First-principles data

Boltzmann equation in r2SCAN+U gives beta′-MoO3 an off-diagonal share of the phonon thermal conductivity at 300 K in an r2SCAN+U BTE calculation of 16.85 %, a κL,max/κL,min at 300 K from the r²SCAN+U phonon BTE of 2.41, a minimum over directions of the lattice thermal conductivity κl at 300 K from Boltzmann transport using r2SCAN with a Hubbard U correction of 3.12 W m-1 K-1, a r2SCAN+U BTE mode-averaged phonon linewidth normalized by frequency at 300 K of 2.35 % and a mean phonon thermal conductivity κph at 300 K calculated using r2SCAN with a Hubbard U correction of 4.70 W m-1 K-1.